Computed values

MgHg2S3 (Imm2), self-trapped electron | r2SCAN+rVV10 (remark: no self-trapped carrier was found) | self-trapping energy: 0.00 eV
tetragonal Tl<sub>4</sub>TeBr<sub>2</sub> (I-42d) | r2SCAN+rVV10 | hole effective mass in the ab plane: 1.0 m0 | m*<sub>h</sub>,∥c: 2.3 m0
orthorhombic MgCd<sub>3</sub>SeTe<sub>3</sub> (Amm2), S<sub>Se</sub> center, 1/4 substitution | r²SCAN | calculated largest eigenvalue gap in the neighborhood of the Fermi level: 1.151 eV | calculated occupied-unoccupied gap: 1.151 eV
orthorhombic TiGeO<sub>2</sub> (Pmm2) | r2SCAN+U | calculated density: 4.44 g/cm^3 | energy relative to the most stable decomposition products: 209 meV per atom | DOS at E<sub>F</sub>: 0.03 per eV per atom
trigonal NiHfCl<sub>6</sub> (P-31c), absolute temperature 300 K | r2SCAN+U+rVV10 | frequency at 50% cumulative lattice thermal conductivity: 38 1/cm | frequency at 90% cumulative lattice thermal conductivity: 75 1/cm
orthorhombic NbZn<sub>5</sub> (Cmmm) | r²SCAN | NN Zn–Zn separation: 2.54 angstrom | Nb–Zn nearest-neighbor distance: 2.71 angstrom
tetragonal AcAgS<sub>2</sub> (P-42<sub>1</sub>m) | r2SCAN+rVV10 | hole effective mass in the ab plane: 1.3 m0 | m*<sub>h</sub>,∥c: 0.73 m0
rhombohedral K<sub>2</sub>Ca<sub>2</sub>(CO<sub>3</sub>)<sub>3</sub> (R3) | r²SCAN | C–O nearest-neighbor distance: 1.28 angstrom | Ca–O nearest-neighbor distance: 2.38 angstrom | K–O nearest-neighbor distance: 2.69 angstrom
(110)-oriented cubic Zr<sub>6</sub>AuBi surface (Pm-3), outermost layer a half-occupied layer of AuBi, subsurface 2 Zr | r²SCAN | outward relaxation of surface Au atoms relative to the slab center: -0.45 angstrom | outward relaxation of surface Bi atoms relative to the slab center: 0.03 angstrom
tetragonal RuCo<sub>2</sub>NiAl<sub>4</sub> (P4/mmm) | PBEsol | DOS near E<sub>F</sub> (about ±0.2 eV): 0.471 states/eV per atom | VRH shear modulus G: 110.2 GPa | polycrystalline Young's modulus (Hill): 277.6 GPa | elastic stiffness constant C<sub>11</sub>: 304.2 GPa | elastic stiffness constant C<sub>12</sub>: 132.8 GPa | elastic stiffness constant C<sub>13</sub>: 140.4 GPa
Cu2HgGeTeS3 (Cm) | HSE06 | calculated direct gap E<sub>g</sub>^dir: 0.88 eV | calculated E<sub>g</sub> (with SOC): 0.83 eV
YFeSi (Pnma) | HSE06 | V/N: 16.3 Å³ per atom
(10-10)-oriented HP-LaPdSn surface | r²SCAN | surface formation energy: 1.12 J/m^2
Nb4MoRh5 (Pmmm) | r²SCAN | intensity reflection coefficient at 450 nm: 64 % | intensity reflection coefficient at 550 nm: 64 % | intensity reflection coefficient at 633 nm: 62 % | intensity reflection coefficient at 650 nm: 62 %
monoclinic LaYbH<sub>2</sub>O<sub>4</sub> (Pm), ε<sub>biax</sub> = -0.8% in the (100) plane | PBEsol | V/N: 11.4 Å³ per atom
orthorhombic MgVO<sub>3</sub> (Cmcm) | PBEsol+U | highest infrared-active longitudinal optical mode frequency: 1062 1/cm
La3Ag7Si4 (C2/m) | r²SCAN | interband ε<sub>2</sub> averaged over 800–2500 nm: 30
CaIr2Al9 (I41/amd) | r²SCAN | imaginary part of the interband dielectric function at 3 eV: 18 | imaginary part of the interband dielectric function at 5 eV: 11
monoclinic La<sub>2</sub>PtSi<sub>2</sub> (C2/m) | r²SCAN | V/N: 23.3 Å³ per atom
AlInN<sub>2</sub>(010) [wurtzite (10-10)] grown on BP(111)B | r2SCAN+rVV10 | interfacial work of separation: 3.02 J/m^2 | shortest film–substrate distance: 1.34 angstrom | interfacial dipole shift: -0.779 eV
triclinic C<sub>13</sub>H<sub>22</sub>O<sub>5</sub> (P-1) | r2SCAN+rVV10 | average Bader volume per C atom: 7.3 Å³ | average Bader volume per H atom: 6.3 Å³ | average Bader volume per O atom: 15.1 Å³
KZnF<sub>3</sub>(110) covered by SrF<sub>2</sub>(110) | r2SCAN+rVV10 with HSE06 band edges | hole barrier from the film into the substrate: -1.29 eV | electron barrier from the substrate into the film: 1.41 eV
monoclinic DyMoO<sub>4</sub>Cl (C2/m), Zr<sub>Dy</sub> center, in the growth limit that most favours this defect | r2SCAN with HSE06 band edges (remark: further charges may be stable) | formation energy (E<sub>F</sub> = E<sub>g</sub>/2): 0.32 eV
orthorhombic Y<sub>6</sub>Pd<sub>2</sub>Au (Immm) | r²SCAN | Bader partial charge averaged over Y sites: 1.18 e | Bader partial charge averaged over Pd sites: -2.15 e | Bader partial charge averaged over Au sites: -2.78 e
triclinic ReTeSe (P-1) | an optimally tuned hybrid (PBE-based, with a spin-orbit correction) | calculated difference between the minimum direct gap and the fundamental gap with the optimally tuned hybrid functional: 0.13 eV
orthorhombic La<sub>3</sub>CuO<sub>2</sub>S<sub>3</sub> (Pnma), Co<sub>Cu</sub> center | r2SCAN with HSE06 band edges (remark: further charges may be stable) | FWHM at 300 K of the luminescence from hole capture by a centre of charge 0: 0.34 eV
Y6AlSb2 (P-62m) | r2SCAN+rVV10 | calculated E<sub>g</sub> (with SOC): 0.00 eV
orthorhombic Bi<sub>2</sub>GeS<sub>4</sub> (Pnma) | r2SCAN+rVV10 | V/N: 24.6 Å³ per atom
monoclinic Sc<sub>2</sub>NiGe<sub>2</sub> (C2/m) | r²SCAN | stiffness coefficient c<sub>44</sub>: 66.8 GPa | stiffness coefficient c<sub>55</sub>: 70.7 GPa | stiffness coefficient c<sub>66</sub>: 66.2 GPa | stiffness coefficient c<sub>15</sub>: 6.6 GPa | stiffness coefficient c<sub>25</sub>: 6.9 GPa | stiffness coefficient c<sub>35</sub>: 1.7 GPa
tetragonal Hf<sub>2</sub>Pd<sub>2</sub>InBi (I-42d) | HSE06 | calculated band gap: 0.46 eV
monoclinic Ca<sub>3</sub>RhGa<sub>3</sub> (C2/m) | r²SCAN | modulus of rigidity: 24 GPa | elastic modulus (E): 61 GPa
tetragonal Au<sub>6</sub>InSn (P4/mmm) | r²SCAN | absorption cross section per particle volume (C<sub>abs</sub>/V) for a small sphere immersed in water, 400 to 700 nm: 22 μm²/μm³ | absorption cross section per particle volume (C<sub>abs</sub>/V) for a small sphere immersed in water, 700 to 1350 nm: 2.2 μm²/μm³